strontium titanium oxide (R-3) by HSE06 => cell volume (hexagonal axes) 394.9 Å³, number of atoms in the cell 30
Mg2SeBr2 (R-3m) by r2SCAN+rVV10 => unit-cell volume (hexagonal axes) 360.2 Å³, number of atoms in the cell 15, volume per atom 24.01 Å³